DFT results

[r²SCAN+rVV10] monoclinic PbCl4 [No. 15]: shortest Pb–Cl bond length = 2.40 angstrom
[r2SCAN] Ce2Ni12As7 [P-6]: shortest Ni–As bond length = 2.24 angstrom, shortest Ce–As bond length = 3.02 angstrom